Simulation summary

crystal & space group & case & functional & calculated E$_{gap}$ [eV] \\
\hline
hexagonal As1 Be1 Rb1 & P6$_{3}$/mmc, No. 194 & keeping the RbBeP lattice & r2SCAN & 0.81 \\